Computed values

Q: What does MACE-MPA-0 (machine-learned potential) give for CaZn2Al2 (P4/mmm, no. 123)?
A: The shear modulus (Hill average) is 35.24 GPa, the Young's modulus (Hill average) is 87.95 GPa, the elastic constant C11 is 95.27 GPa, the elastic constant C12 is 26.97 GPa, the elastic constant C13 is 45.06 GPa and the elastic constant C33 is 103.1 GPa.

Task: estimate the MEAM (force field) result for MnNi5 (Cmmm, no. 65).
Answer: shear modulus (Hill average) 78.49 GPa, Young's modulus (Hill average) 205.7 GPa, Poisson's ratio (Hill average) 0.310, longitudinal speed of sound in a polycrystal 5.751 km/s, transverse speed of sound in a polycrystal 3.015 km/s and elastic Debye temperature 449.2 K

Task: estimate the PET-OMat-S (machine-learned potential) result for KCaI2Br (P1, no. 1).
Answer: shear modulus (Hill average) 4.10 GPa, Young's modulus (Hill average) 11.07 GPa, highest zone-centre vibration of the computed cell 190.3 cm⁻¹, energy of mixing from KCaBr3 and KCaI3 in the R-3 structure 5.887 meV/atom, Poisson's ratio (Hill average) 0.351 and longitudinal speed of sound in a polycrystal 2.388 km/s

Q: What does DFT-r2SCAN give for MgHg5S2Te4 (P3m1, no. 156)?
A: The shear modulus (Hill average) is 13.26 GPa, the Young's modulus (Hill average) is 36.08 GPa, the elastic constant C11 is 65.61 GPa, the elastic constant C12 is 33.59 GPa, the elastic constant C13 is 29.14 GPa and the elastic constant C33 is 71.55 GPa.

Q: What does PET-OMat-S (machine-learned potential) give for TiTa4Mo (C2/m, no. 12)?
A: The shear modulus (Hill average) is 47.12 GPa, the Young's modulus (Hill average) is 129.9 GPa, the Poisson's ratio (Hill average) is 0.378, the longitudinal speed of sound in a polycrystal is 4.201 km/s, the transverse speed of sound in a polycrystal is 1.859 km/s and the elastic Debye temperature is 240.1 K.

Task: estimate the PET-OMAD-S (machine-learned potential) result for ordered Hf0.25Zr0.75IrAs (P-43m, no. 215).
Answer: shear modulus (Hill average) 47.41 GPa, Young's modulus (Hill average) 128.5 GPa, highest zone-centre vibration of the computed cell 237.1 cm⁻¹, energy of mixing from ZrIrAs and HfIrAs in the F-43m structure -0.916 meV/atom, Poisson's ratio (Hill average) 0.355 and longitudinal speed of sound in a polycrystal 4.354 km/s

Task: estimate the MACE-MPA-0+D3(BJ) (machine-learned potential) result for Sr4PBiO (I4mm, no. 107).
Answer: shear modulus (Hill average) 25.37 GPa, Young's modulus (Hill average) 63.74 GPa, elastic constant C11 78.19 GPa, elastic constant C12 34.39 GPa, elastic constant C13 21.30 GPa and elastic constant C33 82.56 GPa

Q: What does SevenNet-0 (machine-learned potential) give for BaPtSn2Si (I4mm)?
A: The shear modulus (Hill average) is 16.93 GPa, the Young's modulus (Hill average) is 47.25 GPa, the elastic constant C11 is 85.74 GPa, the elastic constant C12 is 67.02 GPa, the elastic constant C13 is 66.24 GPa and the elastic constant C33 is 113.6 GPa.

Q: What does DFT-PBEsol give for Ba2MgTeO6 (Fm-3m, no. 225)?
A: The shear modulus (Hill average) is 79.94 GPa, the Young's modulus (Hill average) is 197.8 GPa, the Poisson's ratio (Hill average) is 0.237, the longitudinal speed of sound in a polycrystal is 5.962 km/s and the transverse speed of sound in a polycrystal is 3.500 km/s.

Task: estimate the PET-MAD-S 1.6 (machine-learned potential) result for ordered Rb0.5K0.5P3 (P4/mcc, no. 124).
Answer: shear modulus (Hill average) 6.18 GPa, Young's modulus (Hill average) 14.98 GPa, highest zone-centre vibration of the computed cell 836.0 cm⁻¹, energy relative to the I422 order -1.720 meV/atom, Poisson's ratio (Hill average) 0.212 and longitudinal speed of sound in a polycrystal 2.926 km/s

Q: What does PET-OMat-S (machine-learned potential) give for Rb2Fe3IrAs4 (C222)?
A: The shear modulus (Hill average) is 23.06 GPa, the Young's modulus (Hill average) is 57.92 GPa, the highest zone-centre vibration of the computed cell is 304.4 cm⁻¹, the energy of mixing from RbIr2As2 and RbFe2As2 in the I4/mmm structure is -2.227 meV/atom, the Poisson's ratio (Hill average) is 0.256 and the longitudinal speed of sound in a polycrystal is 3.321 km/s.

Task: estimate the PET-OMAD-S (machine-learned potential) result for lithium thioindate (LiInS2) (Pmn21, no. 31).
Answer: shear modulus (Hill average) 15.22 GPa, Young's modulus (Hill average) 39.72 GPa, Poisson's ratio (Hill average) 0.305, longitudinal speed of sound in a polycrystal 3.980 km/s, transverse speed of sound in a polycrystal 2.107 km/s and elastic Debye temperature 248.3 K

Q: What does DFT-PBEsol give for zinc-blende CuCl (F-43m)?
A: The shear modulus (Hill average) is 10.23 GPa, the Young's modulus (Hill average) is 29.09 GPa, the elastic constant C11 is 70.52 GPa, the elastic constant C12 is 58.74 GPa and the elastic constant C44 is 14.80 GPa.
Measurements on CuCl (F-43m) find a shear modulus of 8.78 GPa (zincblende, Hill average from single-crystal stiffnesses, ultrasonic pulse), a Young's modulus of 24.8 GPa, a C11 of 45.4 GPa (cubic, single crystal, 298 K), a C12 of 36.3 GPa (sphalerite) and a C44 of 15.35 GPa (sphalerite).

Task: estimate the DFT-PBEsol result for Ag2GeS2Se (Cmc21).
Answer: shear modulus (Hill average) 15.98 GPa, Young's modulus (Hill average) 44.10 GPa, Poisson's ratio (Hill average) 0.380, longitudinal speed of sound in a polycrystal 3.965 km/s, transverse speed of sound in a polycrystal 1.744 km/s and elastic Debye temperature 206.9 K

Q: What does DFT-PBEsol give for In4GaBAs6 (C222, no. 21)?
A: The shear modulus (Hill average) is 31.79 GPa, the Young's modulus (Hill average) is 81.94 GPa, the Poisson's ratio (Hill average) is 0.289, the Vickers hardness (empirical estimate) is 4.800 GPa, the longitudinal speed of sound in a polycrystal is 4.363 km/s and the transverse speed of sound in a polycrystal is 2.378 km/s.

Task: estimate the MACE-MPA-0 (machine-learned potential) result for MnPt4Cu3 (Pmmm, no. 47).
Answer: shear modulus (Hill average) 73.62 GPa, Young's modulus (Hill average) 194.8 GPa, Poisson's ratio (Hill average) 0.323, longitudinal speed of sound in a polycrystal 4.315 km/s, transverse speed of sound in a polycrystal 2.206 km/s and elastic Debye temperature 304.8 K